r2SCAN run on TlFeO3 in R3m finished: volume of the unit cell (hexagonal axes) = 187.5 Å³, number of atoms in the cell = 15
r2SCAN run on Ti4WAu3 in P4/mmm finished: conventional cell volume = 134.8 Å³, number of atoms in the cell = 8
PBEsol run on La4Ga2Al in R-3m finished: unit-cell volume (hexagonal axes) = 586.2 Å³, number of formula units Z = 3
PET-OMat-S (machine-learned potential) run on HfCuSn in P63/mmc finished: volume of the unit cell = 110.9 Å³, number of formula units Z = 2
PET-OMAD-S (machine-learned potential) run on HfZr3Pt2 in P4mm finished: conventional cell volume = 114.9 Å³, number of atoms in the cell = 6
PBEsol run on LiTiRhGe in F-43m finished: volume of the conventional unit cell = 213.8 Å³, number of atoms in the cell = 16
PBEsol run on CuSbS2 in Pmn21 finished: conventional cell volume = 161.7 Å³, number of formula units Z = 2, volume per atom = 20.22 Å³
r2SCAN run on Ti2N in P-3m1 finished: cell volume = 36.99 Å³, number of atoms in the cell = 3
MACE-MPA-0 (machine-learned potential) run on ZnHg3S2Se2 in C2 finished: unit cell volume = 432.0 Å³, number of atoms in the cell = 16
MACE-MPA-0 (machine-learned potential) run on CsGaSe2 in C2/c finished: unit cell volume = 587.4 Å³, number of atoms in the cell = 16
r²SCAN+rVV10 run on TlCdPuTe3 in Cmcm finished: unit cell volume = 803.5 Å³, number of atoms in the cell = 24
r2SCAN run on BaGaGe in P63/mmc finished: unit cell volume (Z = 4) = 334.4 Å³